formula; symmetry; theory; result
U4Tc7Si6; Im-3m; DFT-r2SCAN; "⟨V_Bader⟩(U) 18.2 Å³; ⟨V_Bader⟩(Tc) 16.2 Å³; ⟨V_Bader⟩(Si) 14.9 Å³"
SrZrCl6; R-3; r2SCAN+rVV10; "V_zz(Sr) 0.116 ×10²¹ V/m²; η_Q(Sr) 0.00; Sr NQCC (absolute value) 0.853 MHz; highest pure quadrupole resonance frequency of strontium 0.142 MHz; V_zz(Zr) -0.172 ×10²¹ V/m²; η_Q(Zr) 0.00"
ScAuAl; P-62c; DFT-r2SCAN; "free-carrier plasma energy without interband screening 2.95 eV; lowest principal unscreened plasma frequency 2.01 eV; lowest-energy plasmon 12.70 eV; negative of the ratio of the real to the imaginary part of the permittivity at 633 nm 0.01; solar energy absorption of an opaque layer 42 %; T_lum (film thickness 10 nm) 22 %"
NaAg2YF6; C2/m; DFT-r2SCAN; E_form -2.79 eV per atom